DFT results

hexagonal Cs₄PtCO₃ (No. 187); r2SCAN+rVV10; total spin moment: 0.00 μB/formula unit
rhombohedral InTaSe₂ (No. 166); GGA-PBE; total spin moment: 0.00 μB/formula unit
Ni3Pt4In (Pmmm); r2SCAN meta-GGA (remark: another spin order may be lower); total spin moment: 3.50 μB/formula unit
trigonal La₆N₅F (No. 151); r2SCAN meta-GGA; total spin moment: 0.00 μB/formula unit